Computed values

formula & space group & method & remark & result & experimental value \\
\hline
KSiN5O2 & P21/c & PBEsol & - & G_VRH 9.93 GPa; Young's modulus (Voigt–Reuss–Hill average) 24.16 GPa; Poisson's ratio (Voigt–Reuss–Hill average) 0.217; longitudinal wave speed c_L in a polycrystal 3.729 km s⁻¹; transverse elastic wave velocity in the polycrystal 2.242 km s⁻¹ & - \\
orthorhombic CdPb₂S₃ & Immm, orthorhombic & PBEsol & - & G_VRH 27.25 GPa; Young's modulus (Voigt–Reuss–Hill average) 71.73 GPa; Poisson's ratio (Voigt–Reuss–Hill average) 0.316; longitudinal wave speed c_L in a polycrystal 3.732 km s⁻¹; transverse elastic wave velocity in the polycrystal 1.935 km s⁻¹; Debye characteristic temperature from elastic data 224.5 K & - \\
rhombohedral Br₆CdSn & R3̄, rhombohedral & PET-OMAD-S (machine-learned potential) & - & G_VRH 12.43 GPa; Young's modulus (Voigt–Reuss–Hill average) 31.67 GPa; stiffness matrix element C11 35.48 GPa; stiffness matrix element C12 11.22 GPa; stiffness matrix element C13 18.40 GPa; stiffness matrix element C33 49.12 GPa & - \\
tetragonal Ca₃PbSe₄ & P4/mmm, tetragonal & MACE-MPA-0 (machine-learned potential) & - & G_VRH 28.64 GPa; Young's modulus (Voigt–Reuss–Hill average) 71.67 GPa; stiffness matrix element C11 86.36 GPa; stiffness matrix element C12 38.65 GPa; stiffness matrix element C13 21.13 GPa; stiffness matrix element C33 97.32 GPa & - \\
tetragonal Al₂Ga₂InSb₅ & I4̄m2, tetragonal & PBEsol & - & G_VRH 27.63 GPa; Young's modulus (Voigt–Reuss–Hill average) 70.12 GPa; stiffness matrix element C11 92.50 GPa; stiffness matrix element C12 21.24 GPa; stiffness matrix element C13 37.85 GPa & - \\
rhombohedral Cd₃O₇Zn₄ & R3m, rhombohedral & SevenNet-l3i5 (machine-learned potential) & - & G_VRH 25.54 GPa; Young's modulus (Voigt–Reuss–Hill average) 71.27 GPa; stiffness matrix element C11 150.8 GPa; stiffness matrix element C12 86.30 GPa; stiffness matrix element C13 87.28 GPa; stiffness matrix element C33 208.6 GPa & - \\
cubic AuGaZr & F4̄3m, cubic & MACE-MPA-0 (machine-learned potential) & - & G_VRH 34.25 GPa; Young's modulus (Voigt–Reuss–Hill average) 93.11 GPa; stiffness matrix element C11 150.7 GPa; stiffness matrix element C12 90.20 GPa; stiffness matrix element C44 37.20 GPa; Poisson's ratio (Voigt–Reuss–Hill average) 0.359 & - \\
hexagonal Cs₄KRbSb₂ & P6̄m2, hexagonal & PET-MAD-S 1.6 (machine-learned potential) & - & G_VRH 7.45 GPa; Young's modulus (Voigt–Reuss–Hill average) 17.99 GPa; stiffness matrix element C11 24.12 GPa; stiffness matrix element C12 6.32 GPa; stiffness matrix element C13 3.65 GPa; stiffness matrix element C33 18.10 GPa & - \\
hexagonal Co₅Cu₆Pt & P6̄2m, hexagonal & EAM (force field) & - & G_VRH 57.69 GPa; Young's modulus (Voigt–Reuss–Hill average) 154.2 GPa; highest Gamma-point phonon wavenumber of the calculated cell 285.1 cm^-1; mixing enthalpy with respect to P63/mmc CoCu and P63/mmc PtCu -20.43 meV atom⁻¹; Poisson's ratio (Voigt–Reuss–Hill average) 0.336; longitudinal wave speed c_L in a polycrystal 4.746 km s⁻¹ & - \\
Sn3Ge2SiN8 & R3m & PET-OMat-S (machine-learned potential) & - & G_VRH 133.5 GPa; Young's modulus (Voigt–Reuss–Hill average) 324.2 GPa; stiffness matrix element C11 380.2 GPa; stiffness matrix element C12 106.7 GPa; stiffness matrix element C13 72.27 GPa; stiffness matrix element C33 439.5 GPa & - \\
rhombohedral BiF₆Rb₃ & R3, rhombohedral & PBEsol & - & G_VRH 9.21 GPa; Young's modulus (Voigt–Reuss–Hill average) 24.51 GPa; stiffness matrix element C11 45.69 GPa; stiffness matrix element C12 26.41 GPa; stiffness matrix element C13 17.30 GPa; stiffness matrix element C33 23.27 GPa & - \\
Ti3W5 & Im-3m & PET-MAD-S 1.6 (machine-learned potential) & - & G_VRH 60.41 GPa; Young's modulus (Voigt–Reuss–Hill average) 165.2 GPa; stiffness matrix element C11 273.9 GPa; stiffness matrix element C12 174.4 GPa; stiffness matrix element C44 68.79 GPa; Poisson's ratio (Voigt–Reuss–Hill average) 0.367 & - \\
triclinic GaIn₃S₂Te₄ & P1, triclinic & PET-OMat-S (machine-learned potential) & - & G_VRH 11.50 GPa; Young's modulus (Voigt–Reuss–Hill average) 28.01 GPa; highest Gamma-point phonon wavenumber of the calculated cell 343.8 cm^-1; mixing enthalpy with respect to Cc Ga₂STe₂ and Cc In₂STe₂ 2.246 meV atom⁻¹; Poisson's ratio (Voigt–Reuss–Hill average) 0.218; longitudinal wave speed c_L in a polycrystal 2.580 km s⁻¹ & - \\
tetragonal GaLaZn & P4/nmm, tetragonal & PET-OMAD-S (machine-learned potential) & - & G_VRH 25.88 GPa; Young's modulus (Voigt–Reuss–Hill average) 68.28 GPa; stiffness matrix element C11 128.9 GPa; stiffness matrix element C12 5.43 GPa; stiffness matrix element C13 43.04 GPa; stiffness matrix element C33 132.7 GPa & - \\
B1 magnesium oxide & - & r²SCAN & - & G_VRH 138.8 GPa; Young's modulus (Voigt–Reuss–Hill average) 327.8 GPa; stiffness matrix element C11 321.4 GPa; stiffness matrix element C12 96.17 GPa; stiffness matrix element C44 159.6 GPa; Poisson's ratio (Voigt–Reuss–Hill average) 0.181 & shear modulus = 131 GPa (periclase, 298 K, isotropic aggregate (VRH)), Young's modulus = 305 GPa (ceramic), C11 = 289 GPa (single crystal, 293 K), C12 = 93 GPa (periclase, single crystal, 298 K, adiabatic), C44 = 155 GPa, Poisson's ratio = 0.18 (298 K) \\
In2Ga2AsSb3 & P3m1 & r²SCAN & - & G_VRH 25.78 GPa; Young's modulus (Voigt–Reuss–Hill average) 65.77 GPa; stiffness matrix element C11 82.70 GPa; stiffness matrix element C12 33.79 GPa; stiffness matrix element C13 24.58 GPa; stiffness matrix element C33 109.0 GPa & - \\
orthorhombic Cu₃Rh₆Si₂Sn & Immm, orthorhombic & PET-OMat-S (machine-learned potential) & - & G_VRH 73.24 GPa; Young's modulus (Voigt–Reuss–Hill average) 196.0 GPa; highest Gamma-point phonon wavenumber of the calculated cell 278.9 cm^-1; mixing enthalpy with respect to Fm3̄m Rh₂CuSi and Fm3̄m Rh₂CuSn 6.300 meV atom⁻¹; Poisson's ratio (Voigt–Reuss–Hill average) 0.338; longitudinal wave speed c_L in a polycrystal 5.454 km s⁻¹ & - \\
trigonal Sr₃P₂ (strontium phosphide) & P3̄m1, trigonal & PBEsol & - & G_VRH 18.70 GPa; Young's modulus (Voigt–Reuss–Hill average) 48.35 GPa; stiffness matrix element C11 74.87 GPa; stiffness matrix element C12 34.46 GPa; stiffness matrix element C13 32.57 GPa & - \\
trigonal AlRu₃Ti₂ & P3̄m1, trigonal & PET-OMAD-S (machine-learned potential) & - & G_VRH 104.7 GPa; Young's modulus (Voigt–Reuss–Hill average) 268.4 GPa; highest Gamma-point phonon wavenumber of the calculated cell 331.4 cm^-1; mixing enthalpy with respect to Pm3̄m RuAl and Pm3̄m RuTi -79.71 meV atom⁻¹; Poisson's ratio (Voigt–Reuss–Hill average) 0.282; longitudinal wave speed c_L in a polycrystal 6.342 km s⁻¹ & - \\
Co4ZnSi3 & R3 & SevenNet-l3i5 (machine-learned potential) & - & G_VRH 78.96 GPa; Young's modulus (Voigt–Reuss–Hill average) 209.4 GPa; stiffness matrix element C11 314.1 GPa; stiffness matrix element C12 150.5 GPa; stiffness matrix element C13 142.2 GPa; stiffness matrix element C33 307.6 GPa & - \\
monoclinic Au₂MoPd₆ & C2/m, monoclinic & MACE-MPA-0 (machine-learned potential) & - & G_VRH 61.04 GPa; Young's modulus (Voigt–Reuss–Hill average) 163.6 GPa; Poisson's ratio (Voigt–Reuss–Hill average) 0.340; longitudinal wave speed c_L in a polycrystal 4.381 km s⁻¹; transverse elastic wave velocity in the polycrystal 2.158 km s⁻¹; Debye characteristic temperature from elastic data 287.0 K & - \\
orthorhombic Ga₁₂SSb₆Sn₃Te₂ & Fmm2, orthorhombic & r²SCAN & - & G_VRH 29.32 GPa; Young's modulus (Voigt–Reuss–Hill average) 73.02 GPa; highest Gamma-point phonon wavenumber of the calculated cell 242.5 cm^-1; mixing enthalpy with respect to Fmm2 Ga₄SnSb₂Te and Fmm2 Ga₄SnSb₂S 2.629 meV atom⁻¹; Poisson's ratio (Voigt–Reuss–Hill average) 0.245; longitudinal wave speed c_L in a polycrystal 4.035 km s⁻¹ & - \\
rhombohedral Cd₂MgSe₅Sn₂ & R3m, rhombohedral & PET-OMat-S (machine-learned potential) & - & G_VRH 24.68 GPa; Young's modulus (Voigt–Reuss–Hill average) 64.22 GPa; stiffness matrix element C11 83.70 GPa; stiffness matrix element C12 34.13 GPa; stiffness matrix element C13 40.78 GPa; stiffness matrix element C33 85.74 GPa & - \\
tetragonal Ag₂PbSe₄Zn & I4̄, tetragonal & PBEsol & - & G_VRH 14.09 GPa; Young's modulus (Voigt–Reuss–Hill average) 38.89 GPa; stiffness matrix element C11 65.47 GPa; stiffness matrix element C12 50.43 GPa; stiffness matrix element C13 48.15 GPa; stiffness matrix element C33 63.50 GPa & - \\
hexagonal CaGaGeRh₃ & P6̄m2, hexagonal & HSE06 & - & G_VRH 79.17 GPa; Young's modulus (Voigt–Reuss–Hill average) 200.9 GPa; stiffness matrix element C11 220.6 GPa; stiffness matrix element C12 74.74 GPa; stiffness matrix element C13 108.9 GPa; stiffness matrix element C33 311.9 GPa & - \\
rhombohedral GaHRb & R3̄m, rhombohedral & MACE-MPA-0 (machine-learned potential) & doubtful: it relaxed to a cell whose proportions differ from the given one's by over 8% & G_VRH 8.78 GPa; Young's modulus (Voigt–Reuss–Hill average) 22.00 GPa; stiffness matrix element C11 45.72 GPa; stiffness matrix element C12 13.28 GPa; stiffness matrix element C13 14.52 GPa; stiffness matrix element C33 10.44 GPa & - \\
In5CN4 & I4/m & PET-OMAD-S (machine-learned potential) & - & G_VRH 88.26 GPa; Young's modulus (Voigt–Reuss–Hill average) 224.3 GPa; stiffness matrix element C11 269.9 GPa; stiffness matrix element C12 103.7 GPa; stiffness matrix element C13 115.4 GPa; stiffness matrix element C33 260.1 GPa & - \\
tetragonal Ni₄Pt₅Ti & P4/mmm, tetragonal & EAM (force field) & - & G_VRH 51.57 GPa; Young's modulus (Voigt–Reuss–Hill average) 142.5 GPa; stiffness matrix element C11 295.2 GPa; stiffness matrix element C12 149.6 GPa; stiffness matrix element C13 184.9 GPa; stiffness matrix element C33 204.7 GPa & - \\
cubic BiRuV & F4̄3m, cubic & PBEsol & - & G_VRH 25.07 GPa; Young's modulus (Voigt–Reuss–Hill average) 71.46 GPa; stiffness matrix element C11 223.6 GPa; stiffness matrix element C12 126.6 GPa; stiffness matrix element C44 15.58 GPa & - \\
K2HgTe & Fm-3m & PET-OMat-S+D3(BJ) (machine-learned potential) & - & G_VRH 11.44 GPa; Young's modulus (Voigt–Reuss–Hill average) 28.13 GPa; stiffness matrix element C11 28.69 GPa; stiffness matrix element C12 11.68 GPa; stiffness matrix element C44 13.95 GPa; Poisson's ratio (Voigt–Reuss–Hill average) 0.230 & - \\
orthorhombic Al₄CoY & Cmcm, orthorhombic & PET-OMat-S (machine-learned potential) & - & G_VRH 56.78 GPa; Young's modulus (Voigt–Reuss–Hill average) 140.8 GPa; Poisson's ratio (Voigt–Reuss–Hill average) 0.240; longitudinal wave speed c_L in a polycrystal 6.363 km s⁻¹; transverse elastic wave velocity in the polycrystal 3.720 km s⁻¹; Debye characteristic temperature from elastic data 475.3 K & - \\
TaIr & Pnma & PET-OMat-S (machine-learned potential) & - & G_VRH 100.4 GPa; Young's modulus (Voigt–Reuss–Hill average) 265.2 GPa; Poisson's ratio (Voigt–Reuss–Hill average) 0.320; longitudinal wave speed c_L in a polycrystal 4.487 km s⁻¹; transverse elastic wave velocity in the polycrystal 2.307 km s⁻¹; Debye characteristic temperature from elastic data 302.7 K & - \\